Compound  Symmetry  Functional  Film's extinction coefficient k at 248 nm  Film's refractive index n at 248 nm
Ti6TaRh5  #71  r2SCAN, with independent particles  3.25  1.80
Sr4Fe4O11  #65  r2SCAN with the gap of HSE06, with independent particles  1.80  1.51